- Cu2HgSnS2Se2 (P1): optB86b-vdW+U reflectivity at 589 nm 31.63 %, n at 589 nm 3.160, Im(ñ) at 589 nm 1.087, n at 193 nm 2.009, Im(ñ) at 193 nm 1.714
- trigonal IrLaSbO$_{6}$ (No. 149), under biaxial strain of -4.5% in the (0001) plane, other dimensions fixed: PBEsol reflectivity at 589 nm 16.59 %, n at 589 nm 2.374, Im(ñ) at 589 nm 0.032, n at 193 nm 2.384, Im(ñ) at 193 nm 1.455
- rhombohedral NiBaCl$_{6}$ (No. 166), at 4 gigapascals: WC reflectivity at 589 nm 25.32 %, n at 589 nm 1.468, Im(ñ) at 589 nm 1.331, n at 193 nm 2.261, Im(ñ) at 193 nm 0.359
- wolframite-type MnMoO4 (P2/c), on the lattice of MgMoO4: PBEsol reflectivity at 589 nm 23.14 %, n at 589 nm 2.042, Im(ñ) at 589 nm 1.172, n at 193 nm 1.657, Im(ñ) at 193 nm 1.273; vs experiment: unstrained MnMoO4 (C2/m): refractive index = 2.11 (mean index, strongly birefringent)
- cubic SnNi$_{4}$U (No. 216): r²SCAN reflectivity at 589 nm 57.46 %, n at 589 nm 4.325, Im(ñ) at 589 nm 3.509, n at 193 nm 1.387, Im(ñ) at 193 nm 2.379
- tetragonal AgHf (No. 129), strained +2.25% in shear between [100] and [001]: rSCAN reflectivity at 589 nm 55.85 %, n at 589 nm 3.803, Im(ñ) at 589 nm 3.374, n at 193 nm 1.775, Im(ñ) at 193 nm 1.780
- tetragonal ZnFeZr$_{2}$ (No. 123): AM05 reflectivity at 589 nm 56.35 %, n at 589 nm 3.502, Im(ñ) at 589 nm 3.438, n at 193 nm 1.182, Im(ñ) at 193 nm 2.267
- orthorhombic Al$_{3}$Zr$_{2}$ (No. 43), (001) biaxial strain, ε = -3%: LAK reflectivity at 589 nm 50.28 %, n at 589 nm 3.375, Im(ñ) at 589 nm 2.831, n at 193 nm 1.805, Im(ñ) at 193 nm 2.600